Calculated properties

According to r²SCAN+rVV10 with HSE06 band edges, phosphorus on the sulfur site in hexagonal GaS (gallium sulfide) (P-6m2, hexagonal) (Wyckoff 2i, x = 2/3, y = 1/3, z = 0.15) has a unpaired electrons (charge 0) of 1 and a unpaired electrons (charge -1) of 0.00.